Computed values

| formula | space group | method | d(log moment)/d(log volume) | bulk modulus (K) [GPa] |
|---|---|---|---|---|
| Ti2Co2Pt | P4/mbm | DFT-r2SCAN | 2.17 | 188 |
| IrMn$_{3}$Sc$_{2}$ | C2/m | DFT-r2SCAN | 1.27 | 99.7 |
| Ta$_{2}$CrS$_{6}$ | C2/m | r2SCAN+rVV10 | 0.25 | 33.1 |
| Cu$_{2}$Pt$_{3}$Rh | P4/mmm | DFT-r2SCAN | 3.00 | 224 |
| CaLaSi2 | Pmc21 | DFT-r2SCAN | 0.28 | 64.6 |